DFT results

Compound; Symmetry; Method; Result
ZrNbVN3; P6_322, no. 182; DFT (PBEsol); unit cell volume (Z = 2) 125.3 Å³
KLiPaCl6; P-31c; r²SCAN+rVV10; "volume of the conventional unit cell 525.2 Å³; number of formula units Z 2"
MgCdCu3Ga; P6_3mc, no. 186; DFT (PBEsol); volume of the conventional unit cell (Z = 2) 172.4 Å³
Pt2SnO6; C2/m, no. 12; r²SCAN+rVV10; cell volume V (18 atoms) 216.4 Å³
LaPt2Si2; P4/nmm, no. 129; CHGNet 0.3.0 (machine-learned potential); "volume of the unit cell 185.2 Å³; number of atoms in the cell 10"
Sr2Lu2O5; Pbam, no. 55; DFT (r2SCAN); cell volume V (36 atoms) 542.9 Å³
AlBAs2; R3m, no. 160; vdW-DF-cx; "cell volume (hexagonal axes) 220.8 Å³; number of formula units Z 3; volume per atom 18.40 Å³"
3R-CuGaO2; -; DFT (LDA); "unit cell volume (hexagonal axes) 129.5 Å³; number of atoms in the cell 12"
Fe2Co2Ni; R3m, no. 160; EAM (force field); "unit-cell volume (hexagonal axes) 168.3 Å³; number of formula units Z 3"
TaNi5Zn2; I4/mmm; DFT (r2SCAN); "cell volume V 188.6 Å³; number of formula units Z 2; volume per atom 11.79 Å³"
BaGe; I4_1/amd, no. 141; r²SCAN+rVV10; "unit-cell volume 526.1 Å³; number of atoms in the cell 16; volume per atom 32.88 Å³"
CdHgNi4O8; F-43m; DFT (LDA); "unit cell volume 590.2 Å³; number of atoms in the cell 56"